First-principles data

[r²SCAN] Li3 Mg1 Nb3 O24 W4 Zr1 [#25]: magnetic moment = 0.00 μB/formula unit
[HSE06] Fe₂S₃ (iron(III) sulfide) [#12] (remark: doubtful: the cell isn't fully relaxed; other calculations of this phase find no net moment): magnetic moment = 6.0 μB/formula unit
[r²SCAN+rVV10] Mn1 Ni4 S4 [#111]: magnetic moment = 1.00 μB/formula unit
[PBE] B1 Co3 V3 [#227]: magnetic moment = 0.00 μB/formula unit
[r²SCAN] Gd4 O5 [#5]: magnetic moment = 29.96 μB/formula unit
[r²SCAN] 2H-niobium disulfide: magnetic moment = 0.00 μB/formula unit
[r²SCAN] MgAlBO4 [Pnma]: magnetic moment = 0.00 μB/formula unit
[rVV10] S1 Te1 V1 [#187] (remark: another spin order may be lower): magnetic moment = 0.90 μB/formula unit
[PBEsol] Y3Zr3CoSb2 [P-62m] (remark: the magnetic order is undecided): magnetic moment = 0.93 μB/formula unit
[r²SCAN] Ti10AlSb5 [I422]: magnetic moment = 0.93 μB/formula unit
[PBEsol+SOC] Cu1 Ni7 [#225]: magnetic moment = 3.84 μB/formula unit
[PBEsol] Fe1 In2 Mn1 [#225] (remark: another spin order may be lower): magnetic moment = 5.03 μB/formula unit